Calculated properties

Compound, Space group, Theory, Result
TaFe2Ru, P4mm, r²SCAN, conventional cell volume 55.24 Å³; number of formula units Z 1; volume per atom 13.81 Å³
CSi₇, No. 160, LDA, "unit cell volume (hexagonal axes, Z = 3) 409.9 Å³"
Zn₂CdMgO₄, No. 1, GGA-PBE, volume of the unit cell 107.4 Å³; number of formula units Z 1
SnPb₂Se₂Te, No. 107, PET-MAD-S 1.6 (machine-learned potential), volume of the conventional unit cell 377.3 Å³; number of formula units Z 2
CaMg3Hg2Bi4, P2/m, r2SCAN+rVV10, unit cell volume 288.9 Å³; number of formula units Z 1
PtPd5, P-6m2, EAM (force field), unit-cell volume (6 atoms) 88.87 Å³
In₈Sr₃Ge₃, No. 71, r²SCAN, unit cell volume 752.1 Å³; number of formula units Z 2
Gd₂NCl₂, No. 164, r2SCAN+rVV10, unit cell volume (Z = 1) 105.6 Å³; volume per atom 21.13 Å³
MgLiF₃, No. 63, GGA-PBE, unit cell volume 204.1 Å³; number of atoms in the cell 20
Li2Mg30Zn8O39, P4/mmm, r²SCAN, cell volume 749.7 Å³; number of formula units Z 1
Au3TaSe4, P-43m, r2SCAN+rVV10, conventional cell volume (Z = 1) 217.3 Å³
Zn₄MgSr, No. 191, MS1, unit cell volume (6 atoms) 123.0 Å³
CoInSr₃O₆, No. 167, PBE+U, "cell volume (hexagonal axes, 66 atoms) 908.2 Å³"
WMg₃N₄, No. 31, r²SCAN, unit cell volume (Z = 2) 205.4 Å³
GaB₃SbAs₃, No. 160, GGA-PBEsol, "unit cell volume (hexagonal axes, 24 atoms) 404.8 Å³"
Sb₂O₅C, No. 9, r2SCAN+rVV10, cell volume V (Z = 4) 473.6 Å³; volume per atom 14.80 Å³
Ir₆WNb, No. 187, LAK, unit cell volume (8 atoms) 120.1 Å³
SnGe₂Si, No. 8, vdW-DF-C09, cell volume V 408.9 Å³; number of formula units Z 4
Ga3PAsN, Imm2, r2SCAN+SOC, unit-cell volume (Z = 2) 211.5 Å³; volume per atom 17.63 Å³
ScInN₂, No. 123, WC, cell volume V 47.90 Å³; number of formula units Z 1
Ru₄NaP₄, No. 123, r2SCAN+rVV10, cell volume 146.1 Å³; number of formula units Z 1; volume per atom 16.23 Å³
Ga₅AsSb₄, No. 119, GGA-PBE, unit cell volume 574.4 Å³; number of atoms in the cell 20
Ga₅Ru₂Sr, No. 12, r2SCAN+D3(BJ)-ATM, unit cell volume 293.4 Å³; number of atoms in the cell 16
WFe₂O₆, No. 136, HSE, unit cell volume 191.5 Å³; number of atoms in the cell 18
BeZn₃Se₄, No. 215, r2SCAN+rVV10, volume of the unit cell 168.0 Å³; number of formula units Z 1
Zn₅Ca, No. 191, r²SCAN, conventional cell volume 101.9 Å³; number of formula units Z 1
AlCd₂CuSe₄, No. 82, HSE, volume of the conventional unit cell 403.5 Å³; number of formula units Z 2
CoVSi, No. 216, GGA-PBE, unit cell volume (Z = 4) 159.0 Å³
In₇Zr₃, No. 12, r²SCAN, cell volume (20 atoms) 444.6 Å³
PdPt7Ge2, Cm, GGA-PBEsol, unit cell volume (20 atoms) 316.3 Å³
Cu₃Mg₃S₄Te₂, No. 156, MACE-MPA-0 (machine-learned potential), cell volume V 280.6 Å³; number of atoms in the cell 12; volume per atom 23.38 Å³
AlIn5N6, P-6m2, LDA, volume of the unit cell 180.0 Å³; number of formula units Z 1; volume per atom 15.00 Å³